[r2SCAN + spin-orbit coupling] L12 PbPt3 (space group Pm-3m, No. 221), valence-band holes (remark: The undoped crystal's own electrons and holes change the coefficient by 10 μV/K or more up to 10²¹ per cm³ at 300 K, up to 10²¹ at 600 K and up to 10²¹ at 900 K, and the second set's often at heavier doping and lower temperature too. Those values hang on the overlap, and on giving electrons and holes the same relaxation time. HSE06 gives these bands no gap): (S²σ/τ)_max at T = 300 K = 6.8 ×10¹⁰ W/(m K² s), (S²σ/τ)_max at T = 600 K = 14 ×10¹⁰ W/(m K² s), (S²σ/τ)_max at T = 900 K = 12 ×10¹⁰ W/(m K² s)
[HSE06 + spin-orbit coupling] tetragonal Ag2CuPS4 (space group I-4, No. 82), valence-band holes: Seebeck coefficient S at T = 900 K and doping concentration 1e+18 cm⁻³ = 816 μV K⁻¹, Seebeck coefficient S at T = 900 K and doping concentration 1e+19 cm⁻³ = 618 μV K⁻¹, Seebeck coefficient S at T = 900 K and doping concentration 1e+20 cm⁻³ = 420 μV K⁻¹, Seebeck coefficient S at T = 900 K and doping concentration 1e+21 cm⁻³ = 227 μV K⁻¹